Within r²SCAN+rVV10 with HSE06 band edges, Te on the Se site in CuYBaTe<sub>2</sub>Se [Cmcm] (in the growth limit that most favours this defect) is found to have a formation energy with Fermi level at valence band top (charge 0) of 0.08 eV.

NpBiTl<sub>2</sub>S<sub>4</sub> [P2/m] was studied in r²SCAN+rVV10, where its electrons per atom (filled shells, Tl 6s) equals 1.9, its electrons per atom (filled shells, Tl 6p) equals 0.9, its electrons per atom (filled shells, Bi 6s) equals 2.0 and its electrons per atom (filled shells, Bi 6p) equals 2.1.

Within r²SCAN shifted to the HSE06 gap, ZrGd<sub>2</sub>O<sub>5</sub> [Cmcm] is found to have an onset of direct absorption at 1 per μm of 5.86 eV, a calculated onset above band gap of 0.37 eV, an onset of direct absorption at 10 per μm of 6.35 eV, a direct absorption at 589 nm of 0.00 per μm and an efficiency of an ideal solar cell 0.5 μm thick by direct absorption of 0.0 %.

Within r²SCAN+rVV10, AlGeS [R-3m] is found to have a vibrational free energy (50 K) of 45 meV/atom, a vibrational free energy (100 K) of 42 meV/atom, a vibrational free energy (200 K) of 29 meV/atom, a vibrational free energy (298 K) of 6 meV/atom, a vibrational free energy (600 K) of -105 meV/atom and a vibrational free energy (1000 K) of -310 meV/atom.

the (101) Cu<sub>3</sub>Ti<sub>2</sub> surface [I4/mmm] (top layer a half layer of Cu, then Cu and Cu) was studied in r2SCAN, where its work function equals 4.26 eV.

1T-TiLiS<sub>2</sub> [P-3m1] was studied in BLYP (remark: doubtful: it includes the strain energy of another functional's geometry), where its formation energy equals -1.54 eV per atom.

KAmPO4 [Pnma] was studied in r2SCAN, where its nearest neighbours (P–O) equals 1.54 Å, its nearest neighbours (Am–O) equals 2.58 Å and its nearest neighbours (K–O) equals 2.67 Å.

Within r2SCAN, Ru<sub>2</sub>OF<sub>5</sub> [P3<sub>1</sub>21] is found to have an other spins edge below the valence band top of 0.05 eV and an other spins edge above the conduction band bottom of 0.02 eV.